With DFT (LDA), we obtain for germanium(II) selenide (GeSe) [P6_3/mmc] a cell volume of 85.88 Å³ and a number of atoms in the cell of 4.
Calculations on ZrVGe2 [Cmcm] with DFT-r2SCAN yield a cell volume V (48 atoms) of 810.2 Å³.
With SevenNet-l3i5 (machine-learned potential), we obtain for tantalum(IV) selenide (TaSe2) [P2_1/c] a conventional cell volume (12 atoms) of 268.6 Å³.
With r2SCAN+D4, we obtain for C8H7BrO2 [P-1] a cell volume V of 379.2 Å³ and a number of atoms in the cell of 36.